(100)-oriented PdSbTe surface [P213], slab: large
functional: BEEF-vdW, on RPBE's structures
energy of adsorption Ead of oxygen at the BEEF-vdW level: 1.23 eV
BEEF-vdW-computed energy of adsorption for CO: -0.30 eV
BEEF-vdW adsorption energy of O relative to that of CO: 1.53 eV